Calculated properties

| compound | space group | theory | density of states at the Fermi level [per eV per atom] |
|---|---|---|---|
| Ti$_6$MoFe$_5$ | #65 | r²SCAN | 0.64 |
| W$_2$Si | #140 | r²SCAN | 0.54 |
| Tl2Pb2OsO6 | C2/m | r²SCAN | 0.18 |
| Sc4Pt2AuZn | R-3m | r²SCAN | 0.57 |
| Sc6Fe2Zn | Immm | r²SCAN | 0.89 |
| Zn$_3$Ga$_7$ | #12 | r²SCAN | 0.33 |
| Sc$_2$TiPtN | #123 | r²SCAN | 0.52 |
| Sc$_2$Ru$_5$P$_3$ | #36 | r²SCAN | 0.42 |
| BaRhSb | P21/c | r2SCAN+rVV10 | 0.25 |
| Li$_{12}$Mg$_3$Si$_4$ | #220 | r²SCAN | 0.084 |
| Ag3Mn2Cl8 | C2/m | r2SCAN+U+rVV10 | 0.38 |
| ZnInAl | #6 | r²SCAN | 0.30 |